[DFT-r2SCAN] monoclinic LiPdF4 [P21/c, monoclinic]: Pd–F nearest-neighbor distance = 1.94 Å, Li–F nearest-neighbor distance = 1.98 Å